Calculations on Y9Al3O2 in P-3m1, trigonal with r2SCAN meta-GGA yield a mean Bader basin volume V_Bader of Y of 19.5 Å3, a mean Bader basin volume V_Bader of Al of 39.8 Å3 and a mean Bader basin volume V_Bader of O of 12.7 Å3.

With r²SCAN+rVV10 with HSE06 band edges, we obtain for a F dopant on a Se site (FSe) in Mg2TeSe in Cm, monoclinic (site 2a: 0.93 0 0.29) a PL FWHM (300 K, hole capture, initial charge 0) of 0.61 eV.

With r2SCAN meta-GGA, we obtain for TiRhZnIn in F-43m, cubic a bulk modulus K of 150 GPa.

Calculations on LiAgCaBr4 in Imma, orthorhombic with r²SCAN+rVV10 yield a hole effective mass along the c axis of 1.5 m_e, a hole effective mass along [010] of 2.8 m_e and a hole effective mass along a of 2.9 m_e.